DFT results

We ran r2SCAN on Sr3SnRuO7 in I4mm and found that its volume of the unit cell is 327.8 Å³ and its number of formula units Z is 2.
When α-quartz SiO2 in P3221 is calculated with non-SCC DFTB (tight binding), the unit cell volume is 110.7 Å³, the number of formula units Z is 3 and the volume per atom is 12.30 Å³.